Calculated properties

## In₃Sn₂PbSb₃ (R3)
AM05 results
cell volume V (hexagonal axes): 791.1 Å³
number of formula units Z: 3

## Cu3AgGe2S6 (P1)
r²SCAN results
cell volume V: 230.2 Å³
number of formula units Z: 1

## chalcopyrite CuGaTe2 (I-42d)
HSE06 results
cell volume V: 442.2 Å³
number of formula units Z: 4
volume per atom: 27.64 Å³

## V4CrW (P2/m)
mBEEF results
cell volume V: 78.97 Å³
number of atoms in the cell: 6

## CoAlO₃ (R-3)
PET-OMAD-S (machine-learned potential) results
cell volume V (hexagonal axes): 254.5 Å³
number of atoms in the cell: 30

## TaNbRu2 (P4/mmm)
PBE results
cell volume V: 64.32 Å³
number of formula units Z: 1
volume per atom: 16.08 Å³

## GaAlN₂ (R-3m)
PBE results
cell volume V (hexagonal axes): 109.1 Å³
number of atoms in the cell: 12

## C₁₃H₁₄N₂O₄ (P2₁)
r²SCAN+rVV10 results
cell volume V: 568.9 Å³
number of atoms in the cell: 66
volume per atom: 8.620 Å³

## SrAl (Pm-3m)
LDA results
cell volume V: 56.42 Å³
number of formula units Z: 1
volume per atom: 28.21 Å³

## Co₇Ni (Pmm2)
r²SCAN results
cell volume V (8 atoms): 84.83 Å³

## Ti6SiC4 (Cmcm)
r²SCAN results
cell volume V (Z = 4): 518.3 Å³

## Hf2AgN (P63/mmc)
HSE06 results
cell volume V: 129.8 Å³
number of formula units Z: 2

## BaAl₂Si₂ (Pnma)
PBE results
cell volume V: 472.7 Å³
number of atoms in the cell: 20
volume per atom: 23.63 Å³

## MgCdPb₂O₄ (Pm)
PBE results
cell volume V: 157.4 Å³
number of formula units Z: 1

## LuScSi₂O₇ (C2)
vdW-DF-cx results
cell volume V: 264.0 Å³
number of formula units Z: 2

## ScZrTe (P4/nmm)
PET-OMat-S (machine-learned potential) results
cell volume V (6 atoms): 137.8 Å³
volume per atom: 22.97 Å³